formula; functional; remark; result
film of bcc Na(100) on AuCu3-type TmIn3(100); r²SCAN+rVV10; -; "work of separation 1.05 J/m²; shortest distance across 3.22 Å; contact potential -1.61 eV"
film of fcc Cu(110) on tetragonal HfO2(101), fit 3; r²SCAN+rVV10; this method failed a lab check: work of separation; work of separation 1.05 J/m²
Pt3Sn(111) on HfO2(101) (tetragonal zirconia structure); r²SCAN+rVV10; this method failed a lab check: a work of adhesion's change between two substrates; "work of separation 0.93 J/m²; work of adhesion (at most twice the metal's surface energy) 0.93 J/m²; contact angle 117 degrees"
film of bcc Cr(110) on cubic MgAl2O4(110); r²SCAN+rVV10; this method failed a lab check: work of separation; work of separation 1.86 J/m²
F-43m GaN(100) on R-3m CuInO2(01-12); r²SCAN+rVV10; -; "work of separation 3.42 J/m²; shortest distance across 1.82 Å; interface dipole 3.66 eV"
Pb(111) on CoSi2(110) (fluorite structure); r²SCAN+rVV10; -; "work of separation 1.52 J/m²; work of adhesion (at most twice the metal's surface energy) 0.93 J/m²; contact angle 0 degrees; spacing 2.25 Å"
film of α-Ta(110) on rhombohedral RbDyO2(10-14), fit 3; r²SCAN+rVV10; this method failed a lab check: work of separation; work of separation 1.18 J/m²
R-3c Ga2O3(01-12) on P21 HfZrO4(001) [ferroelectric hafnia (100)]; r²SCAN+rVV10; -; "work of separation 2.43 J/m²; shortest distance across 1.91 Å; interface dipole -0.26 eV"
P42/nmc ZrO2(100) on Fmmm Cs2P3(100); r²SCAN+rVV10; -; "work of separation 0.67 J/m²; shortest distance across 2.75 Å; interface dipole 0.79 eV"
film of fluorite-type DyH2(111) on delafossite PtCoO2(01-12); r²SCAN+rVV10; -; "work of separation 3.08 J/m²; shortest distance across 1.63 Å; contact potential -2.03 eV"
film of orthorhombic Si2N2O(010) on cubic BaSnO3(100); r²SCAN+rVV10; -; "work of separation 2.27 J/m²; shortest distance across 1.66 Å; interface dipole 1.91 eV"
film of trigonal La2O3(0001) on cubic HfO2(111); r²SCAN+rVV10; -; "work of separation 1.41 J/m²; shortest distance across 1.95 Å; interface dipole -1.11 eV"
P42/mnm TiO2(100) on Fm-3m HfO2(110), fit 3; r²SCAN+rVV10; -; "work of separation 1.71 J/m²; shortest distance across 1.74 Å; interface dipole 1.86 eV"
film of cubic NaCl(100) on trigonal Sm2O2Se(01-11); r²SCAN+rVV10; -; "work of separation 0.640 J/m²; shortest distance across 2.34 Å; interface dipole -0.856 eV"
interface between Cd(0001) and NbN(001); r²SCAN+rVV10; -; "work of separation 1.16 J/m²; work of adhesion (at most twice the metal's surface energy) 0.919 J/m²; contact angle 0 degrees; spacing 2.68 Å"
film of tetragonal CaMoO4(112) on monazite-type LaVO4(001); r²SCAN+rVV10; -; "work of separation 0.843 J/m²; shortest distance across 2.31 Å; interface dipole 0.0916 eV"